Formula & Symmetry & System & Theory & Result \\
\hline
Tl$_2$AlCr$_2$Te$_6$ & C2/m, no. 12 & - & r²SCAN+rVV10 & Al atomic magnetic moment μ(Al) 0.06 μB; Cr atomic magnetic moment μ(Cr) 3.13 μB \\
MgHgSe$_2$ & P3m1, no. 156 & - & r²SCAN+rVV10 & V$_{zz}$(Mg) 1.09 ×10²¹ V/m²; asymmetry parameter of the electric field gradient at Mg 0.00; Mg quadrupolar coupling magnitude 5.26 MHz; highest ν$_{NQR}$(Mg) 1.58 MHz \\
LaNiPt & P$\bar{6}$m2, no. 187 & - & DFT (r2SCAN) & V$_{zz}$(La) -7.84 ×10²¹ V/m²; asymmetry parameter of the electric field gradient at La 0.00; La quadrupolar coupling magnitude 39.0 MHz; highest ν$_{NQR}$(La) 8.36 MHz; V$_{zz}$(Ni) -2.62 ×10²¹ V/m²; asymmetry parameter of the electric field gradient at Ni 0.00 \\
Ca2ZnSbAs & P21/m & - & r²SCAN+rVV10 & conduction-band effective mass 0.66 m₀ \\
Ca2HfSnO6 & P21/c & - & DFT (r2SCAN) & root-mean-square displacement of Ca along one axis at 0 K 0.048 Å; root-mean-square displacement of Hf along one axis at 0 K 0.027 Å; root-mean-square displacement of Sn along one axis at 0 K 0.029 Å; root-mean-square displacement of O along one axis at 0 K 0.056 Å \\
La$_3$AgSnSe$_7$ & P6$_3$, no. 173 & at 600 K & r²SCAN+rVV10 & phonon frequency below which 50% of the heat is carried 30 cm-1; phonon frequency below which 90% of the heat is carried 75 cm-1 \\
Rb$_2$UGeTe$_4$ & P2/m, no. 10 & - & r²SCAN+rVV10 & mean Bader charge on rubidium atoms 0.77 e; mean Bader charge on uranium atoms 1.78 e; mean Bader charge on germanium atoms 0.56 e; mean Bader charge on tellurium atoms -0.97 e \\
Sc$_2$Zn$_3$Ge & Fmmm, no. 69 & - & DFT (r2SCAN) & cell volume per atom 17.1 Å³ per atom \\